{"compound": "orthorhombic Cs2HfS3 (cesium hafnium sulfide)", "space_group": "No. 63", "method": "r2SCAN meta-GGA", "unit cell volume [Å³]": 807.8, "number of formula units Z": 4, "volume per atom [Å³]": 33.66}
{"compound": "tetragonal V2W2CN", "space_group": "No. 119", "method": "SevenNet-l3i5 (machine-learned potential)", "unit cell volume [Å³]": 140.2, "number of atoms in the cell": 12}
{"compound": "K2SeS", "space_group": "P63mc", "method": "r²SCAN+D3(BJ)-ATM", "unit cell volume [Å³]": 249.2, "number of formula units Z": 2}
{"compound": "NiAs-type VP", "method": "GGA-PBE", "unit cell volume [Å³]": 53.48, "number of atoms in the cell": 4}